{"compound": "SrCd3O4", "space_group": "Pm-3m", "method": "LDA", "unit-cell volume (Z = 1) [Å³]": 106.7}
{"compound": "trigonal HfZrVN₃", "space_group": "No. 156", "method": "PET-MAD-S 1.6 (machine-learned potential)", "unit-cell volume [Å³]": 65.05, "number of atoms in the cell": 6}
{"compound": "cubic Cu₃Cd₂Si", "space_group": "No. 213", "method": "r2SCAN", "unit-cell volume (Z = 4) [Å³]": 349.0, "volume per atom [Å³]": 14.54}
{"compound": "YSn2N3", "space_group": "P-3m1", "method": "vdW-DF2", "unit-cell volume (Z = 1) [Å³]": 95.32}